* orthorhombic RbCs₃F₈ (#71): BEEF-vdW (remark: doubtful: it includes the strain energy of another functional's geometry) energy of mixing from CsF2 and RbF2 in the I4/mmm structure 3.781 meV/atom